Simulation summary

## InSbSe (space group Pm), at 600 K
r2SCAN+rVV10 results
lattice thermal conductivity along the a axis within a single 100 nm grain: 0.67 W/m·K
b-axis κph within one 100 nm crystallite: 2.3 W/m·K
single-grain lattice thermal conductivity κl (c axis, 100 nm grain): 0.35 W/m·K

## ZnTe (space group I4/m)
N12 results
remark: doubtful: it includes the strain energy of another functional's geometry
E_form: -0.3 eV per atom
expt.: ZnTe (F-43m): formation enthalpy = -30 kcal/mol (298 K)

## trigonal LiCaUBr6 (space group P-31c)
HSE06 results
largest magnitude of the magnetisation integrated over one U-centred atomic sphere: 2.79 Bohr magnetons

## hexagonal La7Rh3 (space group P6_3mc), Co on the Rh site (CoRh), substituted fraction x = 1/12
HSE06 results
theoretical energy gap between occupied and unoccupied states: 0.000 eV